r2SCAN+D4 run on Heusler Cu₂NiSn finished: conventional cell volume (Z = 4) = 213.3 Å³